- Al2Fe7(10-10) [P-3m1], terminated by a half-occupied layer of Fe over Fe2Al: DFT-r2SCAN Fe magnetic moment (topmost sites, within atomic spheres) 2.88 μB
- WNi2Si3 [Pmc21]: DFT-r2SCAN DOS near EF (about ±0.4 eV) 0.234 states/eV per atom
- AlMo3 [Immm]: SG4 DOS near EF (about ±0.2 eV) 0.739 states/eV per atom, ⟨vF⟩ 3.803 10⁵ m/s
- PuPbRb2Br8 [P2/m]: r2SCAN+U site-resolved magnetic moment (Pu) 4.05 μB
- C [Fd-3m], complex of a substitutional Al atom and interstitial C: DFT-HSE06 (remark: Al_C–C_i(+2) has rearranged away from the named sites) pairing energy (energy released on pairing) for Al_C[+] + C_i[+] ⇌ (Al_C-C_i)[2+] 4.26 eV
- AlAu2Mg3Ca2 [Cm]: DFT-r2SCAN elastic stiffness constant C44 48.3 GPa, elastic stiffness constant C55 19.8 GPa, elastic stiffness constant C66 29.9 GPa, elastic stiffness constant C15 -2.7 GPa, elastic stiffness constant C25 1.7 GPa, elastic stiffness constant C35 -2.3 GPa
- Ba2GeSb4S10(101) [P4_2/mbc], terminated by a half-occupied layer of Ba over a half-occupied layer of S, a half-occupied layer of Ba and SbS, from the bulk band edges: r2SCAN+rVV10 E_vac − E_VBM 4.77 eV
- 2D heterostructure phosphorene/MgAl2S4: r2SCAN+rVV10 interface binding energy 14.93 meV/Å^2, van der Waals gap 3.608 Å, dipole-induced potential step at the interface 0.101 eV
- ScGa2AlO6 [C2/c]: r2SCAN shifted to the HSE06 gap direct-transition absorption onset at α = 1 × 10⁴ cm⁻¹ 5.17 eV, calculated absorption onset energy minus bandgap 0.17 eV, direct-transition absorption onset at α = 10 × 10⁴ cm⁻¹ 6.08 eV, 589 nm absorption coefficient due to k-conserving transitions 0.00 per μm, limiting efficiency of a 0.5-micrometre-thick solar cell based on the direct absorption spectrum 0.0 %
- PtZrGe [P6_3mc]: PET-OMat-S (machine-learned potential) wavenumber of the lowest-lying optical phonon at the Brillouin zone centre (negative if imaginary) 76.19 cm^-1
- PdIr2Mg3La3 [P-62m], 193Ir Mössbauer parameters: DFT-r2SCAN Ir Mössbauer isomer shift with respect to iridium metal 2.34 mm/s
- CdGe3I8 [R-3m]: DFT-HSE06 (remark: doubtful: it includes the strain energy of another functional's geometry) ΔE_mix vs. R-3m GeI2 and R-3m CdI2 5.780 meV/atom
- SbAsTe3 [C2/m], 2D form, 2L: DFT (LDA) calculated E_gap 0.42 eV
- ordered CdTe0.75S0.25 [Pmn2_1], S-on-Cd antisite defect, at (0, 0.83, 0.46) on Wyckoff site 2a, growth optimized to form this defect: r2SCAN+rVV10 with HSE06 band edges (remark: further charges may be stable) E_form at the VBM (q = +2) 2.15 eV, E_form at the VBM (q = +1) 2.02 eV, E_form at the VBM (q = 0) 2.30 eV, E_form at the VBM (q = -1) 3.45 eV, E_form at the VBM (q = -2) 4.51 eV
- SnSeS [Pmn2_1]: r2SCAN+rVV10 hydrostatic pressure coefficient of the energy gap -76.6 meV/GPa, calculated band gap volume deformation potential 1.83 eV, calculated slope of the minimum direct gap vs. ln(V/V0) 1.56 eV, bulk modulus under hydrostatic loading 23.9 GPa
- CuPd4Mg [C2/m]: DFT-r2SCAN enthalpy of formation -0.32 eV per atom
- HfCu2P2 [P-3m1]: DFT-HSE06 (remark: without LO-TO splitting) highest optical phonon frequency at Γ 351 cm^-1
- V3SrO7 [Pnma], O 1s core level: r2SCAN+U binding energy EB (E_VBM = 0) 529.86 eV
- CuTi2Ge [P4/mmm], -1% equibiaxial strain in (001): DFT-HSE06 (remark: without LO-TO splitting) highest optical phonon frequency at Γ 339 cm^-1
- SiC [Imm2], P = 16 GPa: DFT-r2SCAN wavenumber of the lowest-lying optical phonon at the Brillouin zone centre (negative if imaginary) 319.5 cm^-1
- HgAg2SiO4 [Fmm2]: r2SCAN shifted to the HSE06 gap refractive index at 589 nm for light polarized along a 2.10, n (E ∥ b, λ = 589 nm) 2.13, refractive index along the c axis at 589 nm 2.26
- ZnBiNaCl6 [P-31c]: r2SCAN+rVV10 Bader volume averaged over Na sites 9.4 Å3, Bader volume averaged over Bi sites 20.3 Å3, Bader volume averaged over Zn sites 10.3 Å3, Bader volume averaged over Cl sites 31.0 Å3
- CuPbBi [F-43m]: DFT-PBEsol calculated density 10.62 g/cm³, average nearest-neighbour interatomic distance 2.899 Å, lattice parameter along the a axis 6.694 Å, avg. NN distance at the Pb site (4 neighbors) 2.899 Å
- LaBi3Te6 [P21/m], (10-1) surface: DFT-r2SCAN E_vac − E_VBM 4.45 eV
- Co2AlSn2 [P-3m1]: DFT (LDA) cell volume per atom 15.4 Å³/atom
- La3Ga5HfO14 [P321], electrons: r2SCAN with spin–orbit coupling thermopower S with 1e+18 carriers/cm³ at 300 K -388 uV/K, thermopower S with 1e+19 carriers/cm³ at 300 K -198 uV/K, thermopower S with 1e+20 carriers/cm³ at 300 K -61 uV/K
- GaAlBP3 [Imm2]: PBEsol+D3(BJ)-ATM compression modulus 109 GPa
- GaInCuAgTe4 [I-4]: DFT-r2SCAN in-plane strain for the best match to the Ge(001) substrate without symmetry breaking 9.8 %, minimal coincident interface area (MCIA) with Ge(001) at 2% tolerance 80 Å², in-plane strain for the best simple symmetry-conserving match to the germanium (001) substrate 9.84 %, ε_misfit on Ge(001) (best simple lattice match) 9.8 %
- Ca2Ba3Sb3 [P6_3/mcm]: r2SCAN+rVV10 electric field gradient Vzz at Ba -7.32 ×10²¹ V/m², quadrupole asymmetry parameter for barium 0.34, absolute value of the nuclear quadrupole coupling constant of barium 41.7 MHz, frequency of the uppermost Ba NQR line 21.3 MHz, electric field gradient Vzz at Ca 0.034 ×10²¹ V/m², quadrupole asymmetry parameter for calcium 0.00
- Ba3AlN3 [P63/m]: DFT-r2SCAN wavenumber of the lowest-lying optical phonon at the Brillouin zone centre (negative if imaginary) 61.14 cm^-1, average lattice thermal conductivity at 300 K 2.594 W/(m K), in-plane (⊥ c) lattice thermal conductivity at 300 K 1.936 W/(m K), lattice thermal conductivity in the c direction at 300 K 3.911 W/(m K), isotopically pure lattice thermal conductivity κ_pure at 300 K, averaged over x, y and z 2.599 W/(m K)
- Pt2B [P4/mmm]: MACE-MPA-0 (machine-learned potential) enthalpy of formation -0.06 eV per atom
- Ga2Ba3O6 [I4/mmm]: the study of doping limits (r2SCAN, against HSE06's band edges) n-type doping limit (E_CBM − EF) -0.064 eV, p-type doping limit above the VBM 1.12 eV